First-principles data

## HgBr2 in P3m1
rVV10 results
volume of the conventional unit cell: 271.7 Å³
number of formula units Z: 3

## Cu3Se2O6Cl2 in C2/m
r2SCAN+rVV10 results
unit cell volume (Z = 2): 389.7 Å³

## ordered Sn0.25Si0.75 in R3m
optB88-vdW results
cell volume (hexagonal axes, 12 atoms): 287.5 Å³

## Ge
LDA results
cell volume: 178.6 Å³
number of atoms in the cell: 8

## CoFeV2Ta4 in P4/mmm
GGA-PBEsol results
conventional cell volume (Z = 2): 231.8 Å³

## In2S3 in R-3m
rev-vdW-DF2 results
unit-cell volume (hexagonal axes, Z = 3): 337.4 Å³
volume per atom: 22.49 Å³

## Mo3Se4 in R-3
r²SCAN results
unit cell volume (hexagonal axes, 42 atoms): 932.0 Å³

## Ga4InSb5 in Imm2
PET-OMat-S (machine-learned potential) results
unit cell volume: 624.8 Å³
number of formula units Z: 2

## Hf2Zr3VN6 in P-62m
SevenNet-l3i5 (machine-learned potential) results
conventional cell volume (Z = 1): 138.8 Å³
volume per atom: 11.57 Å³

## Rb2SnO2 in P-1
r2SCAN+rVV10 results
unit cell volume: 478.2 Å³
number of formula units Z: 4
volume per atom: 23.91 Å³

## PbYAgS2Se in Cmcm
r2SCAN+rVV10+SOC results
unit cell volume (24 atoms): 566.4 Å³
volume per atom: 23.60 Å³

## CoPtSi in P4/nmm
optB86b-vdW results
unit cell volume (6 atoms): 76.31 Å³

## Hg2CdMgTe4 in Pmm2
r²SCAN results
unit cell volume: 280.0 Å³
number of formula units Z: 1

## chalcopyrite AgAlSe2 in I-42d
PET-OMAD-S (machine-learned potential) results
cell volume V: 385.2 Å³
number of atoms in the cell: 16
volume per atom: 24.07 Å³

## Mn2V6Ti in C2/m
r2SCAN+rVV10 results
unit-cell volume: 229.4 Å³
number of formula units Z: 2
volume per atom: 12.74 Å³

## AlGaB3N5 in R3m
BEEF-vdW results
unit cell volume (hexagonal axes): 240.6 Å³
number of atoms in the cell: 30